Hf<sub>4</sub>SnPbAs<sub>6</sub> (I-42m) by HSE06 hybrid DFT => unit cell volume (24 atoms) 488.3 Å³
Nb4Co4Si7 (I4/mmm) by r2SCAN meta-GGA => unit cell volume 771.6 Å³, number of atoms in the cell 60
BaSnSe2Te (R3m) by rVV10 => unit cell volume (hexagonal axes, 15 atoms) 485.9 Å³
Y<sub>8</sub>RuSi<sub>7</sub>O<sub>28</sub> (Cm) by r²SCAN0 => unit cell volume 1148 Å³, number of atoms in the cell 88, volume per atom 13.05 Å³
MgTiCu<sub>2</sub> (P4/mmm) by r2SCAN meta-GGA => unit cell volume 59.40 Å³, number of formula units Z 1, volume per atom 14.85 Å³
Ti<sub>6</sub>W<sub>3</sub>CoNi<sub>2</sub> (Cmmm) by PET-OMat-S (machine-learned potential) => unit cell volume 355.1 Å³, number of formula units Z 2
LaAg<sub>2</sub>Si<sub>2</sub> (Fmmm) by DFT (PBEsol) => unit cell volume 381.8 Å³, number of formula units Z 4
MgCo<sub>2</sub>B<sub>2</sub> (Fddd) by r2SCAN meta-GGA => unit cell volume 431.2 Å³, number of atoms in the cell 40